Computed values

r2SCAN predicts that tetragonal Mn1 Si3 V4 (space group I4/mcm) has a mean V Bader volume of 10.4 Å^3, a mean Mn Bader volume of 11.4 Å^3 and a mean Si Bader volume of 16.1 Å^3.

r2SCAN predicts that monoclinic Fe1 Ni1 S4 (space group P21/c) (600 K) has a grain-interior phonon thermal conductivity parallel to a at 100 nm grain size of 6.2 W/m·K, a lattice thermal conductivity along the b axis within a single 100 nm grain of 6.5 W/m·K and an intragrain lattice thermal conductivity along c for a grain size of 100 nm of 6.4 W/m·K.

PET-OMAD-S (machine-learned potential) predicts that Si5C (space group P-6m2) (-1% uniaxial strain along [1-100]) has a lowest optical phonon frequency at Γ (imaginary shown as negative) of 63.25 1/cm.

r²SCAN+rVV10 gives I4/mmm VNi3 (101) deposited on R-3m KSmS2 (10-14) (remark: this method failed a lab check: work of separation) a W_sep of 1.82 J/m2.

r2SCAN predicts that rhombohedral Ag2 La3 Pd7 (space group R-3m) has a resistivity × MFP, worst axis of 32.2 ×10⁻¹⁶ Ω m².

r2SCAN gives monoclinic Cu1 P2 (space group P21/c) (300 K) a median free path ℓ of the phonons that carry heat of 60 nm, a median v_g of heat-carrying phonons of 3.4 km/s and a thermal-conductivity-weighted median phonon lifetime of 16 ps.

r2SCAN predicts that trigonal In2 Rh3 Y1 (space group P-3m1) has a Fermi-level DOS projected onto Y 4d orbitals (per eV per Y atom) of 0.22, a Fermi-level DOS projected onto Rh 4d orbitals (per eV per Rh atom) of 0.32, a Fermi-level DOS projected onto In 5s orbitals (per eV per In atom) of 0.013 and a Fermi-level DOS projected onto In 5p orbitals (per eV per In atom) of 0.22.

PBEsol gives tetragonal Hg1 Te2 Zn1 (space group I-42d) (pressure: 3 GPa) a lowest optical phonon frequency at Γ (imaginary shown as negative) of 20.86 1/cm.

r²SCAN with HSE06 band edges predicts that a Te antisite on the Ge site (Te_Ge) in trigonal Ge1 O6 Sr1 Te1 (space group P312) (remark: further charges may be stable) has a number of unpaired electrons per defect of charge +2 of 0.00, a number of unpaired electrons per defect of charge +1 of 1 and a number of unpaired electrons per defect of charge 0 of 0.00.

HSE06+SOC gives orthorhombic As1 Cu1 Na2 (space group Cmcm) a thermopower S (undoped, a direction, 900 K) of -85 μV/K, an intrinsic Seebeck coefficient along the b axis at 600 K of -561 μV/K, an intrinsic Seebeck coefficient along the b axis at 900 K of -442 μV/K, an intrinsic Seebeck coefficient along the c axis at 600 K of -616 μV/K and an intrinsic Seebeck coefficient along the c axis at 900 K of -406 μV/K.

r²SCAN+U gives triclinic Cu3 Nb1 O8 Ta1 (space group P1) an E_f of -2.03 eV atom⁻¹.

HSE06 gives monoclinic As1 K1 O5 Pu1 (space group C2/c) a theoretical VBM–CBM gap of 2.75 eV.